r2SCAN and r2SCAN+rVV10 predicts that tetragonal LiY(BH₄)₄ (lithium yttrium borohydride) in P-42m, no. 111 has a largest electro-optic tensor element rij of 2.06 pm/V, a maximum electro-optic figure of merit n³r of 8.11 pm/V and a maximum electro-optic figure of merit n³r/ε (ε along the field) of 1.94 pm/V.

HSE06 hybrid DFT predicts that C6H2KN3O7 in P21/m has a computed band-gap energy of 2.7 eV.